Within DFT (PBEsol), LaAu2GaO4 (C2/m) is found to have a volume of the conventional unit cell of 246.5 Å³, a number of atoms in the cell of 16 and a volume per atom of 15.41 Å³.
Within r2SCAN meta-GGA, Zr6O3N (R3) is found to have a unit cell volume (hexagonal axes) of 432.3 Å³, a number of atoms in the cell of 30 and a volume per atom of 14.41 Å³.
Within HSE06 hybrid DFT, AuCs4Br3 (Cmmm) is found to have a unit cell volume of 803.3 Å³ and a number of formula units Z of 2.
Within MACE-MPA-0+D3(BJ) (machine-learned potential), Zn5Hg2Se7 (I-4m2) is found to have a unit cell volume (28 atoms) of 688.3 Å³.
CO2 (Pbcn) was studied in BEEF-vdW, where its unit-cell volume equals 196.0 Å³ and its number of atoms in the cell equals 12.
Within rev-vdW-DF2, AlIn2B3P6 (P-6) is found to have a unit cell volume of 247.8 Å³ and a number of atoms in the cell of 12.
Mo3NbSc17O36 (P1) was studied in r2SCAN meta-GGA, where its volume of the conventional unit cell equals 642.4 Å³ and its number of atoms in the cell equals 57.
Within SevenNet-0 (machine-learned potential), NiLaSb2 (P4/nmm) is found to have a unit cell volume of 196.4 Å³, a number of atoms in the cell of 8 and a volume per atom of 24.55 Å³.
GaIn2Y3La3Ge3 (C2) was studied in DFT (PBEsol), where its conventional cell volume equals 624.8 Å³ and its number of atoms in the cell equals 24.
wurtzite MgSe was studied in DFT (PBEsol), where its cell volume equals 104.6 Å³, its number of formula units Z equals 2 and its volume per atom equals 26.16 Å³.
Within DFT (PBE), Si2GeC (P-4m2) is found to have a unit cell volume of 61.27 Å³, a number of formula units Z of 1 and a volume per atom of 15.32 Å³.
Within r2SCAN meta-GGA, Ga3Ni4Ge4 (R3m) is found to have a cell volume (hexagonal axes, Z = 3) of 476.5 Å³.
Within MACE-MPA-0+D3(BJ) (machine-learned potential), Ti2ZnSrN4 (P4mm) is found to have a unit cell volume of 105.4 Å³ and a number of atoms in the cell of 8.
Within r2SCAN meta-GGA, ScCa2F7 (P2_1/c) is found to have a cell volume (Z = 4) of 482.0 Å³.
IrNb5 (Cmmm) was studied in DFT-LDA, where its unit cell volume (Z = 2) equals 200.6 Å³.
Within r2SCAN+D3(BJ), AlW2V3 (P4/mmm) is found to have a cell volume V of 85.10 Å³ and a number of formula units Z of 1.